tetragonal Sr<sub>2</sub>ZrTiO<sub>6</sub> [#87] was studied in r2SCAN, where its unit cell volume equals 258.0 Å³ and its number of formula units Z equals 2. hexagonal Nb<sub>4</sub>BC<sub>7</sub> [#187] was studied in HISS, where its unit cell volume equals 105.5 Å³ and its number of formula units Z equals 1. tetragonal Rb<sub>2</sub>TlTaSe<sub>4</sub> [#121] was studied in r²SCAN+D3(BJ)-ATM, where its unit cell volume (Z = 2) equals 538.0 Å³. Within PET-OMAD-S (machine-learned potential), hexagonal GaP [#187] is found to have a unit cell volume (2 atoms) of 34.20 Å³ and a volume per atom of 17.10 Å³. Within PET-OMAD-S (machine-learned potential), monoclinic Cd<sub>2</sub>TeSe [#8] is found to have a unit cell volume of 497.6 Å³ and a number of formula units Z of 4. Within HSE06, tetragonal Ta<sub>2</sub>NbRu [#123] is found to have a unit cell volume of 66.06 Å³, a number of formula units Z of 1 and a volume per atom of 16.51 Å³. Within PBEsol, monoclinic Co<sub>2</sub>Ni<sub>3</sub>Cu<sub>2</sub> [#8] is found to have a unit cell volume of 149.0 Å³ and a number of atoms in the cell of 14. Within optB88-vdW, cubic InGa<sub>3</sub>P<sub>4</sub> [#221] is found to have a unit cell volume of 153.1 Å³ and a number of formula units Z of 1. Within PET-OMAD-S (machine-learned potential), tetragonal BaCa<sub>3</sub>Zn<sub>2</sub> [#99] is found to have a unit cell volume of 189.3 Å³ and a number of formula units Z of 1. Within r2SCAN, monoclinic RbHgF<sub>3</sub> [#11] is found to have a unit cell volume (60 atoms) of 1469 Å³ and a volume per atom of 24.49 Å³. trigonal HfTa<sub>2</sub>C<sub>3</sub> [#164] was studied in PBE, where its unit cell volume equals 68.64 Å³ and its number of atoms in the cell equals 6. orthorhombic AuF<sub>2</sub> [#64] was studied in vdW-DF2, where its unit cell volume (Z = 4) equals 202.6 Å³. monoclinic SnGe<sub>2</sub>SeS<sub>2</sub> [#8] was studied in MACE-MPA-0 (machine-learned potential), where its unit cell volume equals 280.1 Å³, its number of formula units Z equals 2 and its volume per atom equals 23.34 Å³. CaF2-type NiSi<sub>2</sub> was studied in LAK, where its unit cell volume (Z = 4) equals 159.2 Å³. delafossite AgAlO<sub>2</sub> [#166] was studied in BLYP, where its unit cell volume (hexagonal axes) equals 142.8 Å³, its number of atoms in the cell equals 12 and its volume per atom equals 11.90 Å³. orthorhombic Li<sub>2</sub>La<sub>2</sub>PdPt<sub>3</sub>O<sub>8</sub> [#25] was studied in r2SCAN, where its unit cell volume (16 atoms) equals 199.5 Å³.